Simulation summary

- GeNb2O6 (space group R3): r2SCAN meta-GGA static dielectric constant 41.7
- nickel palladium fluoride Ni<sub>2</sub>PdF<sub>6</sub> (space group P4<sub>2</sub>/mnm), at a temperature of 300 K: r2SCAN+U lattice thermal conductivity along the a axis within a single 100 nm grain 6.0 W/m·K, b-axis lattice thermal conductivity of a single 100 nm grain 6.0 W/m·K, grain-interior phonon thermal conductivity parallel to c at 100 nm grain size 7.4 W/m·K
- Hf-Zn compound Hf<sub>5</sub>Zn (space group P4/mmm): DFT (PBEsol) density of states N(E) averaged over approximately E<sub>F</sub> ± 0.2 eV 1.162 states/eV per atom, VRH shear modulus G 49.35 GPa, E<sub>Hill</sub> 129.2 GPa, C11 179.6 GPa, C12 61.45 GPa, C13 98.39 GPa
- CaCu2O4 (space group Pmna), at 300 K: r2SCAN meta-GGA lattice thermal conductivity (κ<sub>l</sub>) along [100] 13 W/m·K, lattice thermal conductivity κ<sub>l</sub> in the b direction 4.6 W/m·K, lattice thermal conductivity κ<sub>l</sub> in the c direction 9.2 W/m·K
- terbium sulfide TbS<sub>2</sub> (space group P2<sub>1</sub>/c): r2SCAN meta-GGA C<sub>46</sub> 2.4 GPa
- Y-Mg-Cu compound YMg<sub>5</sub>Cu<sub>2</sub> (space group Immm): r2SCAN meta-GGA average Bader charge of Y 1.58 e, average Bader charge of Mg 1.10 e, average Bader charge of Cu -3.48 e
- silver indium chromium telluride AgInCr<sub>4</sub>Te<sub>8</sub> (space group F-43m): r2SCAN+rVV10 average Bader charge of Ag 0.14 e, average Bader charge of In 0.81 e, average Bader charge of Cr 1.03 e, average Bader charge of Te -0.63 e
- indium gallium nitride InGa<sub>7</sub>N<sub>8</sub> (space group Cm), vanadium substitutional on Ga, Wyckoff position 4b (0.25, 0.25, 0.5), chemical potentials fixed by the host's decomposition products: r2SCAN with HSE06 band edges (remark: further charges may be stable) formation energy in the +2 charge state with the Fermi level at the valence band maximum -2.10 eV, formation energy in the +1 charge state with the Fermi level at the valence band maximum -0.79 eV, formation energy in the 0 charge state with the Fermi level at the valence band maximum 1.32 eV
- Ti-Mn-Rh-Al compound TiMnRhAl (space group I-4m2): r2SCAN meta-GGA n(Al 3p) per atom summed over filled states 2.7, occupied Al 3p band center relative to the valence band maximum -3.31 eV
- Ta-Nb-Rh compound TaNb<sub>5</sub>Rh<sub>2</sub> (space group P-4m2): r2SCAN meta-GGA plasma frequency ω<sub>p</sub> 3.70 eV, root mean square (RMS) electron velocity on the Fermi surface 4.24 ×10⁵ m/s, λ × ρ<sub>0</sub> 15.9 ×10⁻¹⁶ Ω m², minimum plasma frequency 3.63 eV, maximum plasma energy ħω_p 3.74 eV, product of resistivity and electron mean free path along the most favourable axis 15.7 ×10⁻¹⁶ Ω m²
- ZnSnAs2 (space group R3m), holes: HSE06 + SOC absolute Seebeck coefficient S(T = 300 K) at doping level N = 1e+18 cm⁻³ 74 uV/K, absolute Seebeck coefficient S(T = 300 K) at doping level N = 1e+19 cm⁻³ 179 uV/K, absolute Seebeck coefficient S(T = 300 K) at doping level N = 1e+20 cm⁻³ 83 uV/K, absolute Seebeck coefficient S(T = 300 K) at doping level N = 1e+21 cm⁻³ 24 uV/K
- fluor-topaz (Al<sub>2</sub>SiO<sub>4</sub>F<sub>2</sub>), at a temperature of 300 K: r2SCAN meta-GGA lattice thermal conductivity along the a axis within a single 100 nm grain 13 W/m·K, b-axis lattice thermal conductivity of a single 100 nm grain 12 W/m·K, grain-interior phonon thermal conductivity parallel to c at 100 nm grain size 14 W/m·K
- powellite (CaMoO<sub>4</sub>), +3% equibiaxial strain in (110): DFT (PBEsol) static dielectric constant 13.2 [experimental value: unstrained CaMoO4 (scheelite, I41/a): static permittivity = 9.5 (ceramic, microwave, 2% Mo excess, sintered at 1000 C)]
- TlIn₂TiI₆ (space group P1): HSE06 hybrid DFT max abs(m) in Ti atomic spheres 0.93 Bohr magnetons
- silver oxide Ag<sub>3</sub>O (space group P-31m): r2SCAN meta-GGA interband imaginary permittivity ε″ at 0.5 eV 3.3, interband imaginary permittivity ε″ at 0.75 eV 4.3, interband imaginary permittivity ε″ at 1 eV 8.7, interband imaginary permittivity ε″ at 1.25 eV 12, interband imaginary permittivity ε″ at 1.5 eV 13, interband imaginary permittivity ε″ at 2 eV 11
- scandium zirconium tantalum carbide ScZrTa<sub>2</sub>C<sub>4</sub> (space group I4/mmm): r2SCAN meta-GGA B<sub>0</sub> 270 GPa
- Li<sub>3</sub>NiCoMnO<sub>6</sub> (space group C2): revPBE+D3 formation energy -1.60 eV/atom
- barium tantalum tungsten oxide Ba<sub>4</sub>Ta<sub>2</sub>WO<sub>12</sub> (space group R3m): r2SCAN meta-GGA n(Ba 5p) per atom summed over filled states 5.9, occupied Ba 5p band center relative to the valence band maximum -10.25 eV, n(Ta 5d) per atom summed over filled states 2.5, occupied Ta 5d band center relative to the valence band maximum -3.11 eV, n(W 5d) per atom summed over filled states 3.1, occupied W 5d band center relative to the valence band maximum -4.12 eV
- Ag2HgSiS4 (space group Pmn21), -4.5% biaxial strain in the (001) plane: r2SCAN meta-GGA computed minimum direct band gap 0.840 eV
- scheelite-type LaAsO<sub>4</sub>, n-type carriers: r2SCAN + SOC absolute Seebeck coefficient S(T = 900 K) at doping level N = 1e+18 cm⁻³ -791 uV/K, absolute Seebeck coefficient S(T = 900 K) at doping level N = 1e+19 cm⁻³ -593 uV/K, absolute Seebeck coefficient S(T = 900 K) at doping level N = 1e+20 cm⁻³ -395 uV/K, absolute Seebeck coefficient S(T = 900 K) at doping level N = 1e+21 cm⁻³ -200 uV/K
- MnO<sub>2</sub>(110)/monoclinic Ga<sub>2</sub>O<sub>3</sub>(100) junction: r2SCAN+rVV10 work per unit area to separate the interface into two free surfaces 0.629 J/m², minimum interfacial distance 2.05 Å, interface dipole Δ -0.00770 eV
- rubidium vanadium telluride Rb<sub>4</sub>VTe<sub>4</sub> (space group P4<sub>2</sub>/nmc): r2SCAN+rVV10 closest V–Te contact distance 2.57 Å, closest Rb–Te contact distance 3.69 Å
- Zr2N2Te (space group Immm): r2SCAN meta-GGA shear modulus 51.2 GPa, Young's modulus 134 GPa, lateral contraction ratio ν 0.31, theoretical density 5.71 g/cm³, bulk modulus 116 GPa, universal anisotropy index A^U 2.7
- Sn<sub>4</sub>SiS<sub>6</sub> (space group Cc): r2SCAN+rVV10 pressure derivative of the band gap -94.4 meV/GPa, computed change in band gap per unit volumetric strain 2.21 eV, computed change in the smallest direct energy gap per unit volumetric strain 4.17 eV, bulk modulus 23.4 GPa
- lanthanum vanadium oxide LaV<sub>3</sub>O<sub>9</sub> (space group C222<sub>1</sub>): r2SCAN meta-GGA (remark: without LO-TO splitting) highest optical phonon frequency at Γ 995 cm-1
- C<sub>8</sub>H<sub>8</sub>BF<sub>2</sub>LiN<sub>2</sub>O<sub>4</sub> (space group P2<sub>1</sub>/m): HSE06 hybrid DFT computed lowest direct bandgap 5.63 eV, computed band gap with SOC 5.59 eV
- Ba4AuO (space group P21/m): r2SCAN meta-GGA energy above the ground-state hull 24 meV atom⁻¹, energy of cohesion 3.59 eV/atom, theoretical density 4.47 g/cm³, SOC-corrected formation energy -1.181 eV/atom
- Sc4TaN5 (space group Immm): r2SCAN meta-GGA theoretical density 6.47 g/cm³, energy above the convex hull of competing phases 37 meV atom⁻¹, energy of cohesion 6.83 eV/atom, total density of states (TDOS) at E<sub>F</sub> 0.17 per eV per atom
- GeNb<sub>2</sub>Mo<sub>2</sub>S<sub>8</sub>(001) slab (space group Cmce), against: TiO2: r2SCAN meta-GGA VBM depth below vacuum (semi-local functional) 4.80 eV, surface semilocal EA 4.10 eV
- TiNb2Ga2 (space group P4/mbm), (100) surface, 13.6 Å film: r2SCAN meta-GGA vacuum work function 3.90 eV
- rubidium potassium sulfide RbKS (space group F-43m): r2SCAN meta-GGA VRH Poisson's ratio 0.312, polycrystalline longitudinal sound velocity 3.551 km s⁻¹, transverse sound velocity v<sub>t</sub> of the polycrystalline aggregate 1.858 km s⁻¹, Θ<sub>D</sub> (elastic) 186.6 K
- Fe-Co-Ni compound Fe<sub>5</sub>CoNi<sub>6</sub> (space group Immm): PET-OMat-S (machine-learned potential) (remark: without LO-TO splitting) highest optical phonon frequency at Γ 282 cm-1